Calculations on TiFeCuSn (F-43m) with r2SCAN yield an unscreened Drude plasma energy of 3.64 eV, a lowest bulk plasmon energy of 15.58 eV, a solar absorptance of an opaque sample of 50 %, a visible light transmission (VLT) through a 10 nm film of 26 % and an avg. Im ε_inter for λ from 800 to 2500 nm of 25.

Calculations on Al on Si's site next to N on O's site in HfSiO4 (I41/amd) with HSE06 (remark: Al_Si–N_O(+6) has rearranged away from the named sites; Al_Si–N_O(+6) may not be converged; shallow levels aren't counted) yield a maximum stable charge of 6 e.

With r2SCAN, we obtain for Ca2Ag2F7 (C2/m) a magnetization of 0.057 T.

With LDA, we obtain for a sheet of Ti2PSe2 (two layers, parallel, Se over Ti) a mean density of states in a window of roughly ±0.2 eV centred on E_F of 0.412 states/eV per atom.

Calculations on Hf5ZnSb3 (P63/mcm) with PBEsol + SOC yield an unscreened plasma energy ħω_pl of 2.2 eV, an rms Fermi velocity of 0.30 ×10⁶ m/s, a ħω_ln of 12 meV, a λ-weighted rms phonon frequency √⟨ω²⟩ of 14 meV, an electron-phonon coupling constant λ times mean square phonon energy of 55 meV² and a phonon energy ħω where cumulative λ(ω) reaches λ/2 of 12 meV.

With r2SCAN+rVV10 with dielectric-dependent hybrid r2SCAN band edges, we obtain for a P-4m2 InGaAs2(112) [zincblende (110)]/F-43m CdSe(110) heterostructure, coincidence cell 2 (remark: not checked against measurements) a valence-band edge of the film above that of the substrate of 1.05 eV and a conduction-band edge of the film above that of the substrate of -0.12 eV.

Calculations on CaBeSiO4 (Cm) with r2SCAN yield a convex hull distance ΔE_hull of 69 meV per atom, a cohesive energy E_c of 6.26 eV per atom and a density ρ of 2.87 g cm⁻³.

With r2SCAN, we obtain for Y4Mg3Rh (P4/mmm) a plasma energy of 3.34 eV, an rms Fermi velocity ⟨v_F²⟩^(1/2) of 3.68 ×10⁵ m/s, a resistivity–mean free path product (ρλ) of 17.5 ×10⁻¹⁶ Ω m², a lowest Drude plasma frequency of 2.79 eV, a largest intraband plasma frequency of 3.59 eV and a ρλ product along the best axis of 15.6 ×10⁻¹⁶ Ω m².

With r2SCAN, we obtain for K2NdP5O15 (Cc) (remark: without LO-TO splitting) a top zone-centre optical mode of 1318 cm^-1.

With HSE06, we obtain for K3Na2TlCl6 (C2/m) a calculated VBM–CBM gap of 4.99 eV.

With r2SCAN + SOC, we obtain for n-type carriers in KTlCl4 (I4_1/a) a S at carrier concentration 1e+18 cm⁻³ and T = 300 K of -449 μV/K, a S at carrier concentration 1e+19 cm⁻³ and T = 300 K of -256 μV/K, a S at carrier concentration 1e+20 cm⁻³ and T = 300 K of -95 μV/K and a S at carrier concentration 1e+21 cm⁻³ and T = 300 K of -45 μV/K.

With r2SCAN+rVV10, we obtain for C15H15N5O4 (P-1) a m_e* of 19.00 m_e.

With r2SCAN, we obtain for K2Ca4USi4O16 (P-1) a mean Bader atomic volume of potassium of 21.7 Å^3, a mean Bader atomic volume of calcium of 12.3 Å^3, a mean Bader atomic volume of uranium of 14.5 Å^3, a mean Bader atomic volume of silicon of 2.8 Å^3 and a mean Bader atomic volume of oxygen of 17.1 Å^3.

Calculations on Y2RuRhGa (Imm2) with r2SCAN yield a real dielectric function ε_1(633 nm) of 2.0 and an imaginary part of the dielectric function at 633 nm of 15.

With r2SCAN, we obtain for EuZnSbF (P4/nmm) a root-mean-square displacement of Eu along one axis at 298 K of 0.111 Å, a root-mean-square displacement of Zn along one axis at 298 K of 0.128 Å, a root-mean-square displacement of Sb along one axis at 298 K of 0.108 Å and a root-mean-square displacement of F along one axis at 298 K of 0.116 Å.

With WC, we obtain for cubic BaZrO3 (Pm-3m) (remark: doubtful) a m_h* (harmonic average over directions) of 1.166 m_e.